DFT results

crystal & symmetry & method & result \\
\hline
TiPdZnAl & F-43m & r2SCAN & average atomic basin volume of titanium from Bader analysis 10.4 Å3; average atomic basin volume of palladium from Bader analysis 23.0 Å3; average atomic basin volume of zinc from Bader analysis 16.6 Å3; average atomic basin volume of aluminum from Bader analysis 9.4 Å3 \\
Zr2AsP & R3m & r2SCAN & average atomic basin volume of zirconium from Bader analysis 14.4 Å3; average atomic basin volume of arsenic from Bader analysis 26.0 Å3; average atomic basin volume of phosphorus from Bader analysis 23.1 Å3 \\
Ti5RhPd4 & P4/mmm & r2SCAN & average atomic basin volume of titanium from Bader analysis 10.6 Å3; average atomic basin volume of rhodium from Bader analysis 19.5 Å3; average atomic basin volume of palladium from Bader analysis 20.2 Å3 \\
Fe2Rh3Si & Cmmm & r2SCAN & average atomic basin volume of iron from Bader analysis 10.4 Å3; average atomic basin volume of rhodium from Bader analysis 16.0 Å3; average atomic basin volume of silicon from Bader analysis 9.7 Å3 \\
Nb4W3Mo & Pmmm & r2SCAN & average atomic basin volume of niobium from Bader analysis 14.5 Å3; average atomic basin volume of tungsten from Bader analysis 19.4 Å3; average atomic basin volume of molybdenum from Bader analysis 17.9 Å3 \\
C2H8Br3CuNO & P-1 & r2SCAN+rVV10 & average atomic basin volume of nitrogen from Bader analysis 12.2 Å3; average atomic basin volume of hydrogen from Bader analysis 4.6 Å3; average atomic basin volume of copper from Bader analysis 12.5 Å3; average atomic basin volume of carbon from Bader analysis 7.7 Å3; average atomic basin volume of oxygen from Bader analysis 16.1 Å3; average atomic basin volume of bromine from Bader analysis 35.2 Å3 \\
V6GaSn & Pm-3 & r2SCAN & average atomic basin volume of vanadium from Bader analysis 13.1 Å3; average atomic basin volume of gallium from Bader analysis 18.6 Å3; average atomic basin volume of tin from Bader analysis 22.6 Å3 \\
V2PdPt & P4/mmm & r2SCAN & average atomic basin volume of vanadium from Bader analysis 10.3 Å3; average atomic basin volume of palladium from Bader analysis 16.6 Å3; average atomic basin volume of platinum from Bader analysis 19.7 Å3 \\
C4H6F4O2 & P21/c & r2SCAN+rVV10 & average atomic basin volume of carbon from Bader analysis 5.7 Å3; average atomic basin volume of hydrogen from Bader analysis 4.4 Å3; average atomic basin volume of oxygen from Bader analysis 14.9 Å3; average atomic basin volume of fluorine from Bader analysis 13.9 Å3 \\
AuVS2 & P63/mmc & r2SCAN & average atomic basin volume of gold from Bader analysis 22.1 Å3; average atomic basin volume of vanadium from Bader analysis 9.2 Å3; average atomic basin volume of sulfur from Bader analysis 18.7 Å3 \\
Ir4Ge5 & P21/m & r2SCAN & average atomic basin volume of iridium from Bader analysis 19.1 Å3; average atomic basin volume of germanium from Bader analysis 13.3 Å3 \\
Nb12IrAl3 & Pmmm & r2SCAN & average atomic basin volume of niobium from Bader analysis 17.2 Å3; average atomic basin volume of iridium from Bader analysis 23.3 Å3; average atomic basin volume of aluminum from Bader analysis 15.5 Å3 \\
Li3Pa3VSe8 & R-3m & r2SCAN & average atomic basin volume of lithium from Bader analysis 4.0 Å3; average atomic basin volume of protactinium from Bader analysis 21.4 Å3; average atomic basin volume of vanadium from Bader analysis 12.5 Å3; average atomic basin volume of selenium from Bader analysis 34.5 Å3 \\
GdOs2CP & Cmcm & r2SCAN & average atomic basin volume of gadolinium from Bader analysis 15.4 Å3; average atomic basin volume of osmium from Bader analysis 16.8 Å3; average atomic basin volume of carbon from Bader analysis 11.4 Å3; average atomic basin volume of phosphorus from Bader analysis 14.2 Å3 \\
Cd2BeBr6 & C2/c & r2SCAN+rVV10 & average atomic basin volume of cadmium from Bader analysis 19.3 Å3; average atomic basin volume of beryllium from Bader analysis 2.1 Å3; average atomic basin volume of bromine from Bader analysis 37.3 Å3 \\
Ca5Al2Si3O14 & C2/c & r2SCAN & average atomic basin volume of calcium from Bader analysis 11.1 Å3; average atomic basin volume of aluminum from Bader analysis 3.1 Å3; average atomic basin volume of silicon from Bader analysis 2.6 Å3; average atomic basin volume of oxygen from Bader analysis 12.9 Å3 \\